Computed values

Q: What does hybrid DFT (HSE06) give for tetragonal magnesium cadmium zinc oxide Mg$_{14}$CdZnO$_{16}$ [P4/mmm, tetragonal]?
A: The magnetic moment per formula unit is 0.00 μB.

Q: What does DFT (r2SCAN) give for monoclinic thorium copper germanide Th$_{3}$Cu$_{2}$Ge$_{4}$ [C2/m, monoclinic]?
A: The magnetic moment is 0.00 μB/formula unit.

Task: estimate the r2SCAN+rVV10 result for orthorhombic Sc$_{2}$Se$_{2}$Te [Immm, orthorhombic].
Answer: total magnetization per formula unit 0.00 Bohr magnetons

Task: estimate the DFT (r2SCAN) result for rhombohedral Zr$_{2}$Tc$_{3}$Mn intermetallic [R-3m, rhombohedral].
Answer: magnetic moment 3.38 μB/formula unit

Q: What does DFT (PBEsol) give for hexagonal Mo$_{2}$N (dimolybdenum nitride) [P6$_{3}$/mmc, hexagonal]?
A: The magnetic moment is 0.00 μB/formula unit.

Task: estimate the rMGGAC result for cubic potassium manganese chloride.
Answer: total magnetic moment 0.00 μB/formula unit

Task: estimate the DFT (r2SCAN) result for mullite-type Mn$_{2}$O$_{5}$Y.
Answer: total magnetic moment 0.00 μB per formula unit

Task: estimate the DFT (r2SCAN) result for orthorhombic FeZn intermetallic [Pmma, orthorhombic].
Answer: total magnetization per formula unit 0.00 Bohr magnetons

Q: What does DFT (r2SCAN) give for rhombohedral titanium niobium antimonide Ti$_{3}$Nb$_{3}$Sb$_{2}$ [R32, rhombohedral]?
A: The total spin moment is 0.00 μB/formula unit.

Task: estimate the DFT (r2SCAN) result for rhombohedral C$_{2}$Sb$_{2}$Ta$_{3}$ [R-3m, rhombohedral].
Answer: magnetic moment per formula unit 0.00 μB

Q: What does DFT (PBEsol) give for orthorhombic Zr$_{6}$FeIn$_{5}$ intermetallic [Immm, orthorhombic] (remark: another spin order may be lower)?
A: The magnetic moment per formula unit is 1.48 μB.

Q: What does r2SCAN+rVV10 give for rhombohedral Ba$_{10}$Ge$_{2}$O$_{11}$ [R-3m, rhombohedral]?
A: The net moment per formula unit is 0.00 μB.